Calculated properties

La5Sb4Te (010) surface [Immm]; DFT-r2SCAN; molecular CO2 adsorption energy (DFT, r2SCAN) -1.14 eV